## Ag3Bi (space group P-6m2)
PET-OMAD-S (machine-learned potential) results
unit cell volume (4 atoms): 81.50 Å³

## HfS2Tl (space group P3m1)
r2SCAN+rVV10 results
volume of the conventional unit cell (4 atoms): 97.12 Å³
volume per atom: 24.28 Å³

## F6LuSc (space group P2/m)
DFT (PBEsol) results
remark: doubtful
cell volume (8 atoms): 102.6 Å³
volume per atom: 12.83 Å³

## zinc-blende AlP (space group F-43m)
DFT (PBE) results
cell volume V: 167.4 Å³
number of formula units Z: 4
volume per atom: 20.93 Å³

## Ge3Sn (space group P3m1)
DFT (PBE) results
volume of the conventional unit cell: 215.1 Å³
number of atoms in the cell: 8

## Ga5NiSc (space group P4/mmm)
r2SCAN meta-GGA results
unit-cell volume (Z = 1): 111.5 Å³

## MnO12V5 (space group Pm)
r2SCAN+U results
cell volume V: 175.7 Å³
number of atoms in the cell: 18
volume per atom: 9.760 Å³

## HfS2 (space group R-3m)
rev-vdW-DF2 results
unit cell volume (hexagonal axes): 204.6 Å³
number of atoms in the cell: 9
volume per atom: 22.74 Å³

## Co4PtNi4 (space group I4/mmm)
EAM (force field) results
unit cell volume: 202.5 Å³
number of formula units Z: 2

## SeTe7Zn8 (space group Pmm2)
r2SCAN meta-GGA results
unit cell volume: 444.3 Å³
number of atoms in the cell: 16

## CTi3 (space group Immm)
r2SCAN meta-GGA results
cell volume V (8 atoms): 116.8 Å³
volume per atom: 14.60 Å³

## Cl6La2Rb (space group C2/c)
r2SCAN+rVV10 results
conventional cell volume (Z = 4): 1129 Å³